Simulation summary

Task: estimate the GFN1-xTB (tight binding) result for As$_{3}$In$_{4}$P (Amm2).
Answer: volume of the conventional unit cell 442.6 Å³ and number of formula units Z 2

Task: estimate the r2SCAN meta-GGA result for CGeZr$_{2}$ MAX phase.
Answer: volume of the conventional unit cell 132.5 Å³ and number of formula units Z 2

Task: estimate the r2SCAN meta-GGA result for GeMgTh (I4/mmm).
Answer: volume of the conventional unit cell 287.4 Å³ and number of atoms in the cell 12

Task: estimate the PBE0 result for zinc monoselenide (ZnSe).
Answer: volume of the conventional unit cell (8 atoms) 184.9 Å³

Q: What does r2SCAN+rVV10 give for NH4CdCl3-type rubidium tin triiodide?
A: The volume of the conventional unit cell is 825.0 Å³ and the number of atoms in the cell is 20.

Q: What does r2SCAN+D3(BJ) give for AsI3 (P63)?
A: The volume of the conventional unit cell (Z = 2) is 328.6 Å³ and the volume per atom is 41.07 Å³.

Q: What does CHGNet 0.3.0 (machine-learned potential) give for O$_{5}$TiW (Pmn2$_{1}$)?
A: The volume of the conventional unit cell is 189.7 Å³ and the number of formula units Z is 2.

Task: estimate the DFT-LDA result for Ag$_{8}$Ge (I4/mmm).
Answer: volume of the conventional unit cell (Z = 2) 290.1 Å³ and volume per atom 16.12 Å³